Calculated properties

[DFT-r2SCAN] Na2LiSn (Fm-3m): volume of the conventional unit cell = 407.5 Å³, number of atoms in the cell = 16, volume per atom = 25.47 Å³
[MACE-MPA-0 (machine-learned potential)] CdB2O4 (Cccm): volume of the conventional unit cell (Z = 4) = 273.8 Å³
[DFT-PBEsol] HfZrIr2Co2In2 (P-4m2): volume of the conventional unit cell = 127.8 Å³, number of atoms in the cell = 8, volume per atom = 15.97 Å³
[DFT-r2SCAN] BaFe2Se4 (I4/m) (remark: not the ground state): volume of the conventional unit cell (14 atoms) = 354.5 Å³